Calculated properties

r²SCAN predicts that Mg5 Pd6 Pt1 in Immm has a ΔE_hull of 27 meV per atom, a cohesive energy per atom of 3.90 eV/atom, a total DOS at the Fermi energy of 0.26 per eV per atom, a bare linear specific-heat coefficient γ_b of 7.4 mJ/(mol K²), a D_calc of 8.54 g/cm3 and a SOC-corrected formation energy of -0.660 eV/atom.